Calculated properties

| crystal | symmetry | functional | result | experimental value |
|---|---|---|---|---|
| trigonal Ti₃B₈P₆ | P3̄m1, No. 164 | GGA-PBE | density 3.59 g/cm3; formation energy ΔE_cp relative to the most competing phases 147 meV/atom; cohesion energy 5.69 eV/atom; density of states at the Fermi level 0.46 per eV per atom | - |
| hexagonal BiCo | P6₃/mmc, No. 194 | PET-OMat-S (machine-learned potential) | polycrystalline shear modulus in the Voigt-Reuss-Hill approximation 44.89 GPa; Hill-averaged Young's modulus 115.1 GPa; C11 128.7 GPa; C12 54.16 GPa; C13 72.08 GPa; C33 143.7 GPa | - |
| monoclinic Na | C2/m, No. 12 | GGA-PBEsol | K_0 8 GPa | Na (phase not stated): bulk modulus = 6.8 GPa (single crystal, 195 K, from single-crystal elastic constants) |
| K2MgSc2S5 | R3m | r2SCAN+rVV10 | atomic volume 22.3 Å3/atom | - |
| cubic Pb₂MgCa | Fm3̄m, No. 225 | r²SCAN | atomic volume 27.6 Å3/atom | - |
| trigonal TiTaC | P3m1, No. 156 | PET-OMAD-S (machine-learned potential) | wavenumber of the lowest-lying optical phonon at the Brillouin zone centre (negative if imaginary) 203.0 1/cm | - |
| orthorhombic Al₃Ca₂Ba₂Si₃ | Amm2, No. 38 | GGA-PBE | density 3.19 g/cm3; formation energy ΔE_cp relative to the most competing phases 50 meV/atom; cohesion energy 3.52 eV/atom; density of states at the Fermi level 0.47 per eV per atom | - |
| hexagonal AlTi | P6̄m2, No. 187 | GGA-PBE | E_form -0.25 eV/atom | AlTi (P4/mmm): formation enthalpy = -75 kJ/mol, or -0.39 eV/atom |